Calculated properties

- Cd1 K2 N12 (space group #12): r2SCAN effective mass of holes at 2° to the c-axis 1.3 m_e, hole effective mass mh* at 2° from the (100) normal 6.7 m_e, hole effective mass along b 9.3 m_e
- Cu2 F8 Zr1 (space group #23): r2SCAN hole effective mass along b 12 m_e, hole eff. mass (a direction) 23 m_e
- Fe1 Li1 O6 Sr3 (space group #167): r2SCAN+U hole effective mass in the ab plane 4.3 m_e, hole effective mass along the c axis 2.0 m_e
- Li4 O6 Pd1 Sn1 (space group #5): r2SCAN hole effective mass mh* at 18° from the (100) normal 1.9 m_e, effective mass of holes at 18° to the c-axis 3.5 m_e, hole effective mass along b 8.0 m_e
- Ag1 Cl4 K2 (space group #123): r2SCAN+rVV10 hole effective mass in the ab plane 2.9 m_e
- Fr1 O8 P3 (space group #147): r2SCAN hole effective mass in the ab plane 4.5 m_e, hole effective mass along the c axis 3.4 m_e
- Cr1 O12 P3 Sn1 Sr1 (space group #148): r2SCAN+U hole effective mass in the ab plane 39 m_e
- Cl6 Cs2 K1 Mn1 (space group #139): r2SCAN+U+rVV10 hole effective mass in the ab plane 12 m_e, hole effective mass along the c axis 0.89 m_e
- Ge1 Li2 Mo1 N4 (space group #82): r2SCAN hole effective mass in the ab plane 2.8 m_e, hole effective mass along the c axis 1.6 m_e
- Rb3Sm2YTe6 (space group C2/m): r2SCAN+rVV10 hole eff. mass (a direction) 0.39 m_e, hole effective mass along b 0.39 m_e, hole effective mass perpendicular to the ab plane 2.4 m_e
- Ag1 Cl8 Cr1 Li4 (space group #65): r2SCAN+U hole effective mass along the c axis 0.96 m_e, hole eff. mass (a direction) 4.9 m_e, hole effective mass along b 18 m_e
- O2 S1 Sb2 (space group #11): r2SCAN+rVV10 hole effective mass along b 2.3 m_e, effective mass of holes at 9° to the c-axis 3.8 m_e, hole effective mass mh* at 9° from the (100) normal 8.6 m_e
- Sr3Ga2O6 (space group I4/mmm): r2SCAN hole effective mass in the ab plane 0.83 m_e
- KBeScS3 (space group Cmcm): r2SCAN hole eff. mass (a direction) 0.27 m_e, hole effective mass along the c axis 2.4 m_e, hole effective mass along b 6.7 m_e
- Li3 Pa1 S6 Sn2 (space group #12): r2SCAN m* of holes at 7° from the a-axis 0.27 m_e, hole effective mass along b 0.69 m_e, hole effective mass at 7 degrees from the direction perpendicular to the ab plane 2.3 m_e
- Cs1 Cu1 La2 S4 (space group #63): r2SCAN+rVV10 hole eff. mass (a direction) 1.5 m_e, hole effective mass along the c axis 4.0 m_e, hole effective mass along b 25 m_e
- C9H14O2 (space group #4): r2SCAN+rVV10 mh* along [10−1] 2.8 m_e, hole effective mass along b 4.0 m_e
- NiPS3 (space group C2/m): r2SCAN+rVV10 hole effective mass mh* at 28° from the (100) normal 1.4 m_e, hole effective mass along b 1.4 m_e, effective mass of holes at 28° to the c-axis 6.9 m_e
- H1 Li3 Mn2 O14 P4 (space group #1): r2SCAN+U hole effective mass mh* at 7° from the (100) normal 42 m_e
- S8 Sr3 V2 (space group #166): r2SCAN hole effective mass in the ab plane 0.45 m_e
- Ag1 Au1 O2 (space group #53): r2SCAN hole eff. mass (a direction) 1.0 m_e, hole effective mass along b 1.4 m_e, hole effective mass along the c axis 2.8 m_e
- Ag1 K1 S3 U1 (space group #63): r2SCAN+rVV10 hole effective mass along the c axis 3.2 m_e, hole eff. mass (a direction) 4.5 m_e
- B2 O6 Pb1 Zr1 (space group #167): r2SCAN hole effective mass in the ab plane 3.2 m_e, hole effective mass along the c axis 3.1 m_e
- Na4US5 (space group I4/m): r2SCAN hole effective mass in the ab plane 5.9 m_e, hole effective mass along the c axis 5.5 m_e